Simulation summary

Q: What does revPBE give for antifluorite Li₂S?
A: The lowest zone-center optical phonon frequency (negative if imaginary) is 317.8 cm⁻¹.

Q: What does PBEsol give for ordered CdS₀.₅Se₀.₅ (P4̄m2, No. 115) (+1% uniaxial strain parallel to [001])?
A: The lowest zone-center optical phonon frequency (negative if imaginary) is 48.53 cm⁻¹, the orientation-averaged phonon thermal conductivity at 300 K is 9.329 W/(m·K), the κph(300 K) perpendicular to the c axis is 9.375 W/(m·K), the c-axis lattice thermal conductivity at 300 K is 9.237 W/(m·K) and the directionally averaged lattice thermal conductivity at 300 K without isotope scattering is 9.618 W/(m·K).

Q: What does MEAM (force field) give for hexagonal close-packed Ti (pressure: 3 GPa)?
A: The lowest zone-center optical phonon frequency (negative if imaginary) is 173.6 cm⁻¹.

Task: estimate the SevenNet-0 (machine-learned potential) result for K4HF3 (P4/mmm).
Answer: lowest zone-center optical phonon frequency (negative if imaginary) 59.40 cm⁻¹

Q: What does PBEsol give for wurtzite MgS (P63mc)?
A: The lowest zone-center optical phonon frequency (negative if imaginary) is 84.87 cm⁻¹, the orientation-averaged phonon thermal conductivity at 300 K is 30.41 W/(m·K), the κph(300 K) perpendicular to the c axis is 30.07 W/(m·K), the c-axis lattice thermal conductivity at 300 K is 31.10 W/(m·K) and the directionally averaged lattice thermal conductivity at 300 K without isotope scattering is 31.80 W/(m·K).

Task: estimate the PBEsol result for Ta₂WN₃ (P6̄2m, No. 189).
Answer: lowest zone-center optical phonon frequency (negative if imaginary) 147.4 cm⁻¹

Task: estimate the vdW-DF2 result for CaC2-type BaO₂ (biaxial ε∥ = +2.4%, (001) plane).
Answer: lowest zone-center optical phonon frequency (negative if imaginary) 43.26 cm⁻¹

Q: What does PBEsol give for KSnSb (P6₃mc, No. 186) (remark: doubtful)?
A: The lowest zone-center optical phonon frequency (negative if imaginary) is 29.63 cm⁻¹.